| crystal | space group | method | electric field gradient (EFG) V_zz at hafnium nuclei [×10²¹ V/m²] | η_Q(Hf) | magnitude of the Hf quadrupole coupling constant [MHz] | max. NQR freq. (Hf) [MHz] | electric field gradient (EFG) V_zz at nitrogen nuclei [×10²¹ V/m²] | η_Q(N) |
|---|---|---|---|---|---|---|---|---|
| Hf2N2S | Immm, No. 71 | DFT-r2SCAN | 24.3 | 0.47 | 1977 | 414 | 0.69 | 0.74 |